Calculated properties

Crystal	Space group	Case	Method	Remark	Result	expt.
L21 Ru2TiAl	-	neutral V(Ru) center, μ_Ru at the Ru-rich limit	DFT (r2SCAN)	-	formation energy 2.4 eV	-
Sc6BiSb2As3	C2/m	-	DFT (r2SCAN)	-	volume 23 Å³ per atom	-
Sr2CuAl	Amm2	-	DFT (r2SCAN)	-	interband ε2 (3 eV) 5.0; interband ε2 (5 eV) 2.8	-
fcc Cu	-	Cr(Cu) center, 1/27 substitution	HSEsol	-	density of states within about 0.4 eV of the Fermi level 0.235 states/eV per atom; net spin moment of the cell 4.037 μB; largest spin moment on one atom 3.759 μB	-
C6H14CuN4O12	P-1	-	BEEF-vdW	-	largest spin moment on one atom 0.649 μB	-
Sc6Rh2Sn	Immm	119Sn Mössbauer spectrum	DFT (r2SCAN)	-	mean isomer shift against CaSnO3 or SnO2 1.69 mm/s	-
cotunnite-type CaH2	-	-	BEEF-vdW, with its ensemble's spread	-	formation energy -0.6 eV per atom	formation enthalpy = -186.2 kJ/mol (298 K)
Bi2O2(SeO4)	Ccce	-	DFT (r2SCAN)	-	vibrational free energy (50 K) 60 meV/atom; vibrational free energy (100 K) 57 meV/atom; vibrational free energy (200 K) 43 meV/atom; vibrational free energy (298 K) 21 meV/atom; vibrational free energy (600 K) -83 meV/atom; vibrational free energy (1000 K) -277 meV/atom	-
Mg3Ag4Zn2In2	P-3m1	-	DFT (r2SCAN)	-	field gradient Vzz (Zn) -1.46 ×10²¹ V/m²; field gradient's asymmetry (Zn) 0.00; quadrupole coupling size (Zn) 4.32 MHz; highest NQR line (Zn) 1.30 MHz; field gradient Vzz (In) -2.50 ×10²¹ V/m²; field gradient's asymmetry (In) 0.00	-
Si3N4	-	S migration by the interstitial mechanism, β-phase, charge 0	hybrid DFT (HSE06)	this method missed its lab check	migration barrier (along [0 0 1]) 0.83 eV	-
Fr2MoF5	P4/mmm	-	r2SCAN+U	-	mean spins with what they induce (Mo) 3 μB	-
NbMoF8	Cmmm	temperature: 300	Boltzmann equation in r2SCAN+U+rVV10	without scattering by spins	mean lattice thermal conductivity at 300 K by the Boltzmann equation in r2SCAN+U 4.08 W/(m K); lattice thermal conductivity in r2SCAN+U with dispersion forces at 300 K in the worst direction 1.73 W/(m K); ratio of the best direction's lattice thermal conductivity to the worst's at 300 K by the Boltzmann equation in r2SCAN+U 3.07	-
Ca3Cu2Sn3	C2/m	-	DFT (r2SCAN)	-	nearest neighbours (Cu–Sn) 2.62 Å; nearest neighbours (Ca–Cu) 2.81 Å; nearest neighbours (Ca–Sn) 3.26 Å	-
tetragonal SrHfO3	-	Zr(Sr) center, 1/8 substitution	DFT (PBEsol)	doubtful: the moment doesn't fit the electron count, so bands are partly filled on this k-mesh	calculated widest gap near the Fermi level 3.752 eV; calculated gap between filled and empty levels 0.000 eV	undoped SrHfO3 (cubic perovskite, Pm-3m): band gap = 6.1 eV
HfSbTe4	C2/m	isolated sheet, 2 layers thick	r2SCAN+D3(BJ)	-	mean distance to the nearest neighbour 2.899 Å; height between the outermost atoms 10.27 Å; mean spacing of the layers 6.727 Å	-
Pm-3m FeCo(110) on F-43m BP(110)	-	-	r2SCAN+rVV10	-	shortest distance across 2.02 Å; interface dipole -0.166 eV	-